First-principles data

compound & space group & functional & E_hull [meV atom⁻¹] & cohesive energy [eV per atom] & Fermi-level density of states [per eV per atom] & bare linear specific-heat coefficient γb [mJ/(mol K²)] & ρ [g cm⁻³] & ΔHf (incl. SOC) [eV per atom] \\
\hline
Sr2IrN & P4/mmm & r²SCAN+rVV10 & 7 & 4.68 & 0.53 & 5.00 & 5.88 & -0.604 \\
CaCuAu11 & C2/m & r²SCAN & 21 & 3.56 & 0.25 & 7.7 & 15.6 & -0.201 \\